AlMg16Sr2 (space group R3m) / r²SCAN / energy above hull: 17 meV/atom / cohesive energy: 1.87 eV/atom / states at Fermi level: 0.44 per eV per atom / unenhanced Sommerfeld coefficient: 19.8 mJ/(mol K²) / density: 2.05 g/cm³
Ba2PtAu3Sb4 (space group P-4m2) / r²SCAN+rVV10 / energy above hull: 110 meV/atom / cohesive energy: 4.00 eV/atom / states at Fermi level: 0.39 per eV per atom / unenhanced Sommerfeld coefficient: 9.2 mJ/(mol K²) / density: 9.96 g/cm³ / formation energy with spin-orbit coupling: -0.680 eV/atom
MoS4Sn (space group Cm) / PBEsol+DMFT / electronic heat capacity coefficient γ: 5.136 mJ/(mol K²)
Bi2OSe2 (space group P4/nmm) / r²SCAN+D4, harmonic / ratio of the lowest phonon gap's upper edge to its lower (1 if there is no gap) by r2SCAN: 1.07 / zero-point energy by r2SCAN: 26.9 meV per atom / vibrational entropy at 298 K by r2SCAN: 205.0 J/(mol K)
AlMn2Nb (space group Fm-3m) / r²SCAN / energy above hull: 0.0 meV/atom / cohesive energy: 4.35 eV/atom / states at Fermi level: 0.73 per eV per atom / unenhanced Sommerfeld coefficient: 6.88 mJ/(mol K²) / density: 6.34 g/cm³
Al3Co4Ru (space group P4mm) / PBEsol+DMFT / electronic heat capacity coefficient γ: 115.68 mJ/(mol K²)
Gd3HgIn2Mg3 (space group P-62m) / r²SCAN / energy above hull: 0.0 meV/atom / cohesive energy: 2.99 eV/atom / states at Fermi level: 0.41 per eV per atom / unenhanced Sommerfeld coefficient: 8.73 mJ/(mol K²) / density: 7.06 g/cm³ / formation energy with spin-orbit coupling: -0.513 eV/atom
Fe3Na6O16P4 (space group P21/c) / a learned potential, harmonic, on a structure that the potential relaxed and DFT didn't / ratio of the lowest phonon gap's upper edge to its lower (1 if there is no gap) by a learned potential: 1.02 / zero-point energy by a learned potential: 79.9 meV per atom / vibrational entropy at 298 K by a learned potential: 554 J/(mol K)
CeGd4N5 (space group I4/m) / r²SCAN / energy above hull: 2 meV/atom / cohesive energy: 6.17 eV/atom / states at Fermi level: 0.46 per eV per atom / unenhanced Sommerfeld coefficient: 10.8 mJ/(mol K²) / density: 8.98 g/cm³
NiSi2Zr (space group P4/nmm) / GGA-PBEsol / lowest optical phonon at the zone centre (negative if imaginary): 147.8 cm⁻¹ / mean linear thermal expansion coefficient at 300 K: 8.578 10⁻⁶/K / mean Grüneisen parameter at 300 K: 1.469 / heat capacity at constant pressure at 300 K: 91.12 J/(mol K) / entropy at 298.15 K: 99.60 J/(mol K)
InY2 (space group Cmcm) / r²SCAN / energy above hull: 66 meV/atom / cohesive energy: 3.98 eV/atom / states at Fermi level: 0.83 per eV per atom / unenhanced Sommerfeld coefficient: 5.82 mJ/(mol K²) / density: 5.63 g/cm³
NiAs-type niobium monosulfide (NbS) / PBEsol+DMFT / electronic heat capacity coefficient γ: 3.604 mJ/(mol K²)
AgPd5S (space group P4/mmm) / PBEsol+DMFT / electronic heat capacity coefficient γ: 9.121 mJ/(mol K²)
chromium metal (Cr) (space group Im-3m), -1% biaxial strain in the (001) plane / PBEsol+DMFT / electronic heat capacity coefficient γ: 1.861 mJ/(mol K²) [experiment: unstrained Cr (bcc, Im-3m): Sommerfeld coefficient 1.4 mJ/(mol K²)]
Al4C4Zr (space group P-3m1) / r²SCAN / vibrational entropy (50 K): 2.7 J/(mol K) / vibrational entropy (100 K): 18.0 J/(mol K) / vibrational entropy (200 K): 69.3 J/(mol K) / vibrational entropy (298 K): 121.5 J/(mol K) / vibrational entropy (600 K): 247.5 J/(mol K) / vibrational entropy (1000 K): 354.6 J/(mol K)
Ga4MnY (space group Cmcm) / r²SCAN / energy above hull: 76 meV/atom / cohesive energy: 3.53 eV/atom / states at Fermi level: 0.42 per eV per atom / unenhanced Sommerfeld coefficient: 6.00 mJ/(mol K²) / density: 6.54 g/cm³